crystal & space group & system & functional & remark & result \\
\hline
PbCd3SeTe3 & Pmm2 & - & EV93 & doubtful & directionally averaged hole effective mass (harmonic mean) 1.676 m_e \\
strontium manganese silicide (SrMnSi) & - & slab cut parallel to the (100) plane, about 10 Å thick (on the ordered crystal's own axes), with Ba for the outermost Sr & HSE06 & doubtful & WF 2.52 eV \\